Zr2TiNiPd3As4 (Pm)
functional: DFT-r2SCAN
number of 4d electrons per palladium atom in filled states: 9.2
DOS-weighted average of E − E_F over occupied Pd 4d states: -3.85 eV
number of 4s electrons per arsenic atom in filled states: 1.6
DOS-weighted average of E − E_F over occupied As 4s states: -12.10 eV
number of 4p electrons per arsenic atom in filled states: 3.8
DOS-weighted average of E − E_F over occupied As 4p states: -4.19 eV

AsTe (#164)
functional: r²SCAN+rVV10
number of 5p electrons per tellurium atom in filled states: 4.1
DOS-weighted average of E − E_F over occupied Te 5p states: -3.29 eV

Ce2VCdAs2O2 (#115)
functional: DFT-r2SCAN
number of 5d electrons per cerium atom in filled states: 1.4
DOS-weighted average of E − E_F over occupied Ce 5d states: -4.76 eV
number of 4f electrons per cerium atom in filled states: 1.2
number of 3d electrons per vanadium atom in filled states: 3.9
DOS-weighted average of E − E_F over occupied V 3d states: -1.50 eV

Rb2HgBrCl3 (#71)
functional: r²SCAN+rVV10
number of 4p electrons per rubidium atom in filled states: 6.0
normalized first moment of the occupied Rb 4p projected density of states about the VBM: -9.82 eV
number of 5d electrons per mercury atom in filled states: 10
normalized first moment of the occupied Hg 5d projected density of states about the VBM: -5.89 eV
number of 4p electrons per bromine atom in filled states: 5.6
normalized first moment of the occupied Br 4p projected density of states about the VBM: -2.00 eV

francium rubidium lutetium fluoride Fr2RbLuF6 (#225)
functional: DFT-r2SCAN
number of 4p electrons per rubidium atom in filled states: 6.0
normalized first moment of the occupied Rb 4p projected density of states about the VBM: -7.60 eV
number of 5d electrons per lutetium atom in filled states: 1.1
normalized first moment of the occupied Lu 5d projected density of states about the VBM: -2.51 eV
number of 4f electrons per lutetium atom in filled states: 14
normalized first moment of the occupied Lu 4f projected density of states about the VBM: -0.26 eV

Ca5TiN4F2 (#38)
functional: DFT-r2SCAN
number of 3d electrons per titanium atom in filled states: 2.6
normalized first moment of the occupied Ti 3d projected density of states about the VBM: -1.72 eV
number of 2p electrons per nitrogen atom in filled states: 4.6
normalized first moment of the occupied N 2p projected density of states about the VBM: -1.08 eV
number of 2p electrons per fluorine atom in filled states: 5.8
normalized first moment of the occupied F 2p projected density of states about the VBM: -6.50 eV

Pd3PtZn (C2/c)
functional: DFT-r2SCAN
number of 4d electrons per palladium atom in filled states: 9.4
DOS-weighted average of E − E_F over occupied Pd 4d states: -2.65 eV
number of 5d electrons per platinum atom in filled states: 9.1
DOS-weighted average of E − E_F over occupied Pt 5d states: -2.88 eV
number of 3d electrons per zinc atom in filled states: 10
DOS-weighted average of E − E_F over occupied Zn 3d states: -6.98 eV

Cs2IrOCl5 (#63)
functional: r²SCAN+rVV10
number of 3p electrons per chlorine atom in filled states: 5.5
normalized first moment of the occupied Cl 3p projected density of states about the VBM: -2.04 eV